DFT results

DFT-r2SCAN run on pyrite-type nickel diselenide (Pa-3, No. 205) (remark: without LO-TO splitting) finished: highest Γ-point phonon frequency = 266 cm-1
DFT-r2SCAN run on Sm2Te3 (Pnma) finished: formation enthalpy = -1.71 eV per atom